We ran r2SCAN on CaAgCu₂F₈ [I-4, No. 82] (remark: has imaginary modes; without LO-TO splitting) and found that its highest Γ-point phonon frequency is 514 1/cm.